PBEsol+DMFT at 600 K with U = 10.4 eV and J = 0.3 eV predicts that NiOsO4 (space group Cmmm) (u: 10.4, j: 0.3, double counting: following, bands: pbesol, kelvin: 600) has a percentage of magnetic-ion-derived states at the poorer edge of the DMFT gap Eg, reported as 0 if Eg is zero or set by a wide band of 0.00 %.
r2SCAN+DMFT at 600 K predicts that ScTi4N5 (space group No. 71) has a percentage of magnetic-ion-derived states at the poorer edge of the DMFT gap Eg, reported as 0 if Eg is zero or set by a wide band of 0.00 %.
r2SCAN+DMFT at 600 K with a fixed double counting gives FePd6Ag (space group No. 225) (double counting: fixed, bands: r2scan, kelvin: 600) a percentage of magnetic-ion-derived states at the poorer edge of the DMFT gap Eg, reported as 0 if Eg is zero or set by a wide band of 0.00 % and a mean persistent Fe moment (DMFT) of 3.13 μB.
r2SCAN+DMFT at 600 K with a fixed double counting predicts that Fe6Ge2B (space group No. 189) has a percentage of magnetic-ion-derived states at the poorer edge of the DMFT gap Eg, reported as 0 if Eg is zero or set by a wide band of 0.00 % and a mean persistent Fe moment (DMFT) of 1.37 μB.
PBEsol+DMFT at 600 K with a fixed double counting predicts that TiFe2 (space group P63/mmc) has a percentage of magnetic-ion-derived states at the poorer edge of the DMFT gap Eg, reported as 0 if Eg is zero or set by a wide band of 0.00 %.
r2SCAN+DMFT at 600 K with a fixed double counting predicts that Co7Ge2 (space group Im-3m) (double counting: fixed, bands: r2scan, kelvin: 600) has a percentage of magnetic-ion-derived states at the poorer edge of the DMFT gap Eg, reported as 0 if Eg is zero or set by a wide band of 0.00 %.
PBEsol+DMFT at 600 K with a fixed double counting gives Ti3Cr2MnGe3 (space group No. 38) (double counting: fixed, kelvin: 600) a percentage of magnetic-ion-derived states at the poorer edge of the DMFT gap Eg, reported as 0 if Eg is zero or set by a wide band of 0.00 %.
r2SCAN+DMFT at 600 K with a fixed double counting gives CrB2 (chromium diboride) (space group No. 141) (double counting: fixed, bands: r2scan, kelvin: 600) a percentage of magnetic-ion-derived states at the poorer edge of the DMFT gap Eg, reported as 0 if Eg is zero or set by a wide band of 0.00 %.
PBEsol+DMFT at 600 K with a fixed double counting predicts that Ta4Mn (space group No. 166) (double counting: fixed, bands: pbesol, kelvin: 600) has a percentage of magnetic-ion-derived states at the poorer edge of the DMFT gap Eg, reported as 0 if Eg is zero or set by a wide band of 0.00 %.
r2SCAN+DMFT at 600 K with a fixed double counting gives CoPdZn2 (space group No. 123) (double counting: fixed, bands: r2scan, kelvin: 600) a percentage of magnetic-ion-derived states at the poorer edge of the DMFT gap Eg, reported as 0 if Eg is zero or set by a wide band of 0.00 %.
r2SCAN+DMFT at 600 K with a fixed double counting gives Ca2PdGa7 (space group No. 115) a percentage of magnetic-ion-derived states at the poorer edge of the DMFT gap Eg, reported as 0 if Eg is zero or set by a wide band of 0.00 %.
r2SCAN+DMFT at 600 K with a fixed double counting gives PdGe2 (space group No. 58) a percentage of magnetic-ion-derived states at the poorer edge of the DMFT gap Eg, reported as 0 if Eg is zero or set by a wide band of 0.00 %.